DFT results

PBEsol gives trigonal CuGaOS in No. 156 a frequency of the lowest Γ-point optical mode (negative values denote imaginary frequencies) of 36.78 cm^-1.

SCAN gives AlBNAs in R3m a frequency of the lowest Γ-point optical mode (negative values denote imaginary frequencies) of 181.3 cm^-1.

LDA predicts that hexagonal CdTe has a frequency of the lowest Γ-point optical mode (negative values denote imaginary frequencies) of 27.61 cm^-1.

PBEsol gives trigonal HfNbCN in No. 156 a frequency of the lowest Γ-point optical mode (negative values denote imaginary frequencies) of 164.6 cm^-1, a phonon-limited in-plane resistivity ρab at room temperature of 33.00 μΩ·cm, a phonon-limited resistivity along the c axis at room temperature of 15.52 μΩ·cm, a λe-ph of 0.290 and an electron mean free path at room temperature of 12.89 nm.

LDA predicts that tetragonal NiRhAl₂ in No. 123 has a frequency of the lowest Γ-point optical mode (negative values denote imaginary frequencies) of 159.4 cm^-1.

LDA gives trigonal AgCuAl in No. 156 a frequency of the lowest Γ-point optical mode (negative values denote imaginary frequencies) of 86.38 cm^-1.

PBEsol gives rhombohedral AlBP₂ in No. 160 a frequency of the lowest Γ-point optical mode (negative values denote imaginary frequencies) of 129.5 cm^-1, a lattice thermal conductivity (κxx + κyy + κzz)/3 at room temperature of 61.45 W/(m K), a basal-plane (⊥ c) lattice thermal conductivity at room temperature of 61.84 W/(m K), a κL,c(300 K) of 60.66 W/(m K) and a mean phonon thermal conductivity κph at room temperature, excluding phonon-isotope scattering of 62.31 W/(m K).

PET-OMat-S (machine-learned potential) predicts that tetragonal TiPtCoAl in No. 99 has a frequency of the lowest Γ-point optical mode (negative values denote imaginary frequencies) of 115.1 cm^-1.

PBEsol predicts that hexagonal K₃Sb has a frequency of the lowest Γ-point optical mode (negative values denote imaginary frequencies) of 36.89 cm^-1.

MACE-MPA-0 (machine-learned potential) predicts that rhombohedral Ta₂Co₃Ag in No. 166 has a frequency of the lowest Γ-point optical mode (negative values denote imaginary frequencies) of -46.24 cm^-1.

PET-OMAD-S (machine-learned potential) gives ReC2 in P63/mmc a frequency of the lowest Γ-point optical mode (negative values denote imaginary frequencies) of -186.1 cm^-1.

PBE gives MoW in Cmmm a frequency of the lowest Γ-point optical mode (negative values denote imaginary frequencies) of 138.3 cm^-1.

PET-OMAD-S (machine-learned potential) gives tetragonal InAl₂P₂N in No. 119 a frequency of the lowest Γ-point optical mode (negative values denote imaginary frequencies) of 55.91 cm^-1.

MACE-MPA-0 (machine-learned potential) gives tetragonal PbVO₃ a frequency of the lowest Γ-point optical mode (negative values denote imaginary frequencies) of 107.6 cm^-1.

SevenNet-0 (machine-learned potential) gives tetragonal Na₂FeCdAs₂ in No. 115 a frequency of the lowest Γ-point optical mode (negative values denote imaginary frequencies) of 41.92 cm^-1.

PET-OMat-S (machine-learned potential) gives rhombohedral LuNiFeO₄ in No. 160 a frequency of the lowest Γ-point optical mode (negative values denote imaginary frequencies) of 86.11 cm^-1.

PET-MAD-S 1.6 (machine-learned potential) predicts that tetragonal LaLiSi₃ in No. 107 has a frequency of the lowest Γ-point optical mode (negative values denote imaginary frequencies) of -75.42 cm^-1.

r2SCAN predicts that hexagonal TaMoC₂ in No. 187 has a frequency of the lowest Γ-point optical mode (negative values denote imaginary frequencies) of 152.2 cm^-1, a phonon-limited in-plane resistivity ρab at room temperature of 29.08 μΩ·cm, a phonon-limited resistivity along the c axis at room temperature of 89.35 μΩ·cm, a λe-ph of 0.760 and an electron mean free path at room temperature of 3.244 nm.

PBEsol gives cubic TiWTaAl in No. 216 a frequency of the lowest Γ-point optical mode (negative values denote imaginary frequencies) of 136.3 cm^-1.

PBE predicts that cubic Pd₂Si in No. 225 has a frequency of the lowest Γ-point optical mode (negative values denote imaginary frequencies) of 154.2 cm^-1.

MACE-MPA-0 (machine-learned potential) predicts that tetragonal Ti₂Cd in No. 139 (-0.8% biaxial strain in the (001) plane) has a frequency of the lowest Γ-point optical mode (negative values denote imaginary frequencies) of 104.7 cm^-1.

LDA predicts that VZn3 in Pm-3m (at 8 GPa) has a frequency of the lowest Γ-point optical mode (negative values denote imaginary frequencies) of 178.4 cm^-1.

r2SCAN gives fluorite-type AuGa₂ (-1.2% uniaxial strain along [001]) a frequency of the lowest Γ-point optical mode (negative values denote imaginary frequencies) of 135.8 cm^-1.

PET-OMat-S (machine-learned potential) predicts that trigonal BAl₂PAs₂ in No. 156 has a frequency of the lowest Γ-point optical mode (negative values denote imaginary frequencies) of 81.43 cm^-1.